{"formula": "MgAmSi₂O₆", "sg": "C2/c, monoclinic", "xc": "r²SCAN shifted to the HSE06 gap", "calculated energy difference ΔE (absorption onset minus band gap) [eV]": 1.38, "photon energy at which the direct absorption coefficient reaches 10 μm⁻¹ [eV]": 3.76, "589 nm absorption coefficient due to k-conserving transitions [per μm]": 0.10, "ideal solar cell efficiency η (thickness L = 0.5 μm, direct absorption) [%]": 7.0}
{"formula": "Sc₆P₂OS₃", "sg": "C2/m, monoclinic", "xc": "r2SCAN", "enthalpy of formation [eV atom⁻¹]": -2.10}
{"formula": "Sr₂Ru₂GeN", "sg": "Immm, orthorhombic", "xc": "r2SCAN", "bare Drude plasma energy [eV]": 4.26, "lowest principal unscreened plasma frequency [eV]": 0.56, "lowest volume plasmon energy E_p [eV]": 14.14, "total solar absorptance of an opaque surface [%]": 50, "visible light transmittance of a 10 nm film [%]": 37, "bandwidth of hyperbolic dispersion [eV]": 0.77}
{"formula": "Si₄C", "sg": "I4₁/amd, tetragonal", "case": "germanium at the silicon position (next to 2 C), 1/40 substitution", "xc": "MACE-MPA-0 (machine-learned potential)", "remark": "doubtful: it relaxed to a cell whose proportions differ from the given one's by over 8%", "ΔE_sub [eV]": 0.36}
{"formula": "NaAgZnSiTe₄", "sg": "I4̄, tetragonal", "xc": "rSCAN", "calculated E_g (direct) [eV]": 1.642}
{"formula": "MgRhZnGa intermetallic", "sg": "F4̄3m, cubic", "xc": "PET-OMAD-S (machine-learned potential)", "remark": "without LO-TO splitting", "ω_max(Γ) [cm^-1]": 294}
{"formula": "Au₂Cu intermetallic", "sg": "Pnma, orthorhombic", "xc": "PBEsol", "atomic volume [Å³ per atom]": 15.5}
{"formula": "stannite Cu2ZnGeSe4", "sg": "I-42m", "case": "Ge on Zn's site, in the growth that favours it most", "xc": "r²SCAN with HSE06 band edges", "remark": "further charges may be stable", "defect formation energy E^f for a mid-gap Fermi level [eV]": 0.86}
{"formula": "vanadium ruthenium boride V₇Ru₆B₈", "sg": "P6/m, hexagonal", "xc": "r2SCAN", "optical dielectric constant (real part, 633 nm)": 6.9, "imaginary part of the dielectric constant at a wavelength of 633 nm": 35}
{"formula": "RbAsO₂", "sg": "Pbcm, orthorhombic", "case": "negative charge carriers (e⁻)", "xc": "r²SCAN + spin-orbit coupling", "S at carrier concentration 1e+18 cm⁻³ and T = 900 K [uV/K]": -831, "S at carrier concentration 1e+19 cm⁻³ and T = 900 K [uV/K]": -633, "S at carrier concentration 1e+20 cm⁻³ and T = 900 K [uV/K]": -434, "S at carrier concentration 1e+21 cm⁻³ and T = 900 K [uV/K]": -237}
{"formula": "Pr₂Pd₂Ag intermetallic", "sg": "P4/mbm, tetragonal", "xc": "r2SCAN", "enthalpy of formation [eV atom⁻¹]": -0.67}
{"formula": "corundum-type In₂O₃", "sg": "R3̄c, rhombohedral", "case": "(0001) face", "xc": "r2SCAN", "specific surface energy [J/m^2]": 1.36}
{"formula": "Sc₂NiAl₃ intermetallic", "sg": "P6₃/mmc, hexagonal", "xc": "r2SCAN", "bare Drude plasma energy [eV]": 2.81, "lowest principal unscreened plasma frequency [eV]": 2.49, "lowest volume plasmon energy E_p [eV]": 16.00, "total solar absorptance of an opaque surface [%]": 44, "visible light transmittance of a 10 nm film [%]": 23, "bandwidth of hyperbolic dispersion [eV]": 0.00}
{"formula": "TiMnIr₂ intermetallic", "sg": "P4/mmm, tetragonal", "xc": "r2SCAN", "worst-axis resistivity scaling figure of merit ρ_0 × λ [×10⁻¹⁶ Ω m²]": 23.0}
{"formula": "SrMgZn2", "sg": "R-3m", "xc": "PBEsol", "θ_D from elastic constants [K]": 233.8}
{"formula": "TaNi₂Cu intermetallic", "sg": "Pmmn, orthorhombic", "xc": "r2SCAN", "calculated E_gap with SO coupling [eV]": 0.00}
{"formula": "barium rhodium silicide BaRhSi₃", "sg": "I4mm, tetragonal", "xc": "PBEsol", "lowest Γ-point phonon frequency excluding acoustic modes (imaginary reported as negative) [cm^-1]": 136.5, "phonon-limited in-plane resistivity ρ_ab at 300 K [μΩ cm]": 23.83, "phonon-limited resistivity along the c axis at 300 K [μΩ cm]": 21.29, "total EPC strength λ": 0.366, "mean free path of electrons at 300 K [nm]": 8.790}
{"formula": "Ba₃SrSn₂ intermetallic", "sg": "Ibam, orthorhombic", "xc": "r²SCAN shifted to the HSE06 gap", "refractive index for 589 nm light polarised parallel to the a-axis": 3.62, "index of refraction along b at a wavelength of 589 nm": 3.01, "refractive index at 589 nm for light polarized along c": 3.47}
{"formula": "Rb(NH₃)₂Te", "sg": "C2/c, monoclinic", "xc": "HSE06", "calculated E_gap with SO coupling [eV]": 0.00}
{"formula": "magnesium mercury cadmium telluride MgHg₂CdTe₄", "sg": "I4̄2m, tetragonal", "case": "vacant tellurium site", "xc": "r²SCAN+rVV10 with HSE06 band edges", "ZPL (e⁻ capture at q = -1) [eV]": 0.56, "Franck–Condon relaxation energy on electron trapping by the -1 charge state [eV]": 0.99, "mean energy of the phonons coupled to electron capture by a center of charge -1 [meV]": 6, "lower bound on the HR factor for electron capture at charge -1": 167.7, "classical electron capture barrier for charge state -1 [eV]": 0.05}
{"formula": "HfTa₃Nb₄ intermetallic", "sg": "I4/mmm, tetragonal", "xc": "PET-OMat-S (machine-learned potential)", "atomic volume [Å³ per atom]": 18.7}
{"formula": "C10H14CuN4O12", "sg": "P-1", "xc": "r²SCAN+rVV10", "C45 [GPa]": 4.5, "C46 [GPa]": 1.3, "C56 [GPa]": 4.4}
{"formula": "potassium cerium rhenium oxide K₂CeReO₆", "sg": "P4mm, tetragonal", "xc": "r²SCAN+U", "electron density-of-states effective mass [m0]": 8.3, "N_c at 300 K [cm^-3]": 6e+20, "energy distance to the next-lowest conduction band with the same spin orientation [eV]": 0.34, "effective mass of holes [m0]": 1.0, "density of states effective mass of holes [m0]": 1.7, "effective valence band density of states (300 K) [cm^-3]": 5.8e+19}
{"formula": "Cu₂ZrTeSe₂", "sg": "C2/m, monoclinic", "xc": "r2SCAN", "C46 [GPa]": 2.0}
{"formula": "sodium actinium platinum oxide NaAc₂PtO₆", "sg": "P2₁/c, monoclinic", "xc": "r2SCAN", "atomic volume [Å³ per atom]": 14.0}
{"formula": "cesium copper iridium oxide Cs₂Cu₂IrO₆", "sg": "R3̄m, rhombohedral", "xc": "r²SCAN+U", "calculated band gap E_g [eV]": 0.00}
{"formula": "BaB₂S", "sg": "P4/mmm, tetragonal", "xc": "r²SCAN+rVV10", "compression modulus [GPa]": 71}
{"formula": "CaCuAuSiSe₄", "sg": "C2, monoclinic", "xc": "PBEsol", "remark": "doubtful: the gap is so narrow that the bands may be inverted", "direction-averaged hole mass m_h (harmonic mean) [m0]": 0.693}
{"formula": "indium tantalum niobium sulfide In₂Ta₂NbS₆", "sg": "R32, rhombohedral", "xc": "r2SCAN", "atomic volume [Å³ per atom]": 22.5}
{"formula": "scandium gold oxide ScAu₃O₆", "sg": "P1̄, triclinic", "xc": "DSH", "calculated largest energy gap near the Fermi level [eV]": 3.305, "calculated E_LUMO − E_HOMO [eV]": 3.305}
{"formula": "TaV₂Mo₈ intermetallic", "sg": "C2/m, monoclinic", "xc": "r2SCAN", "5d-projected electron count per Ta site in the occupied bands": 3.9, "centre of gravity of the occupied Ta 5d states with respect to the Fermi energy [eV]": -2.44, "3d-projected electron count per V site in the occupied bands": 3.8, "centre of gravity of the occupied V 3d states with respect to the Fermi energy [eV]": -1.70, "4d-projected electron count per Mo site in the occupied bands": 5.2, "centre of gravity of the occupied Mo 4d states with respect to the Fermi energy [eV]": -2.64}
{"formula": "TiSnO3", "sg": "P21/m", "case": "In on Sn's site", "xc": "r²SCAN+rVV10 with HSE06 band edges", "free-to-bound emission linewidth at 300 K (electron capture in charge state 0) [eV]": 0.55}